DFT results

Q: What does r2SCAN with spin–orbit coupling give for LaCo3Cu2 [P6/mmm]?
A: The orbital moments (spins along c, Co) is 0.072 μB and the orbital moments (spins along a, Co) is 0.067 μB.

Task: estimate the r2SCAN result for IrRhSc2 [Fm-3m].
Answer: mean Bader basin volume (Sc) 9.7 Å³, mean Bader basin volume (Rh) 21.4 Å³ and mean Bader basin volume (Ir) 25.3 Å³

Task: estimate the r2SCAN result for Au2Pt5Hf [I4/mmm].
Answer: absorption of a small sphere in water (400 to 700 nm) 12 μm²/μm³ and absorption of a small sphere in water (700 to 1350 nm) 3.7 μm²/μm³

Q: What does r2SCAN give for Ce2TaReN6 [P21/c]?
A: The energy of formation is -1.23 eV/atom.

Task: estimate the r2SCAN+U result for In2CeCsBr6 [R3].
Answer: effective density of valence states at 300 K 7e+20 per cm³, distance to the next valence band of its spin 0.01 eV and distance to the valence top of the other spin 0.00 eV

Q: What does r2SCAN+rVV10 give for melt-quenched amorphous Si0.62Al0.18P0.13Mg0.07O1.9 (remark: a learned potential made the glass)?
A: The Cahill-Pohl minimum thermal conductivity at 300 K is 1.0 W/(m K), the Cahill-Pohl minimum thermal conductivity at high temperature is 1.2 W/(m K), the longitudinal speed of sound is 5.80 km/s and the transverse speed of sound is 3.44 km/s.

Q: What does WC give for AlTa12Si5C6 [P-62m] (remark: doubtful: it includes the strain energy of another functional's geometry)?
A: The energy of formation is -0.58 eV/atom.

Task: estimate the r2SCAN result for Zn3Au4Pd [I4/mmm].
Answer: shear modulus 32.3 GPa, Young's modulus 90.3 GPa, Poisson ratio 0.40, density 14.4 g/cm³, hydrostatic bulk modulus 145 GPa and universal anisotropy index 1.2

Q: What does r2SCAN give for Ga5Ag2Mg4 [P2/m]?
A: The mean Bader basin volume (Mg) is 6.5 Å³, the mean Bader basin volume (Ag) is 25.5 Å³ and the mean Bader basin volume (Ga) is 24.7 Å³.

Q: What does r2SCAN and PBEsol+U give for MnZn2Se3 [Cc] (remark: signs depend on the cell's orientation)?
A: The piezoelectric stress coefficient (e11) is -0.03 C/m², the piezoelectric stress coefficient (e12) is 0.04 C/m², the piezoelectric stress coefficient (e13) is -0.01 C/m², the piezoelectric stress coefficient (e15) is -0.01 C/m², the piezoelectric stress coefficient (e24) is 0.00 C/m² and the piezoelectric stress coefficient (e26) is 0.03 C/m².

Q: What does r2SCAN give for Np5CeS6 [C2/m]?
A: The net moment is 0.00 μB/atom.

Q: What does r2SCAN give for Te substituting for S in Y4SnN2S [P-6m2] (1 in 4)?
A: The lattice constant a is 3.605 Å, the lattice constant c is 14.07 Å, the mean distance from the doped site to its 6 nearest neighbours is 2.919 Å and the change in volume per atom is 2.267 %.